Simulation summary

Calculations on rhombohedral HgNi2TeO6 (R3) with r2SCAN+U yield a magnetic moment of 0.0 μB/atom. With r2SCAN, we obtain for trigonal Tc2Fe7 (P-3m1) (remark: the magnetic order is undecided) a magnetic moment of 1.9 μB/atom. Calculations on tetragonal Ti2AuGa (P4/mmm) with r2SCAN (remark: the magnetic order is undecided) yield a magnetic moment of 0.0 μB/atom. Calculations on monoclinic diantimony pentaselenide (Cc) with r2SCAN+rVV10 yield a magnetic moment of 0.0 μB/atom. With r2SCAN, we obtain for orthorhombic Zr6Co2Pd (Immm) a magnetic moment of 0.0 μB/atom. With PBEsol, we obtain for tetragonal Y2Mn3FeSi4 (P-4m2) (+4.5% [001]/[110] shear strain) a magnetic moment of 0.6 μB/atom. Calculations on Y3InS2 (P63/mmc) with r2SCAN yield a magnetic moment of 0.0 μB/atom. Calculations on trigonal WReSe3Te (P3m1) with LDA yield a magnetic moment of 0.0 μB/atom.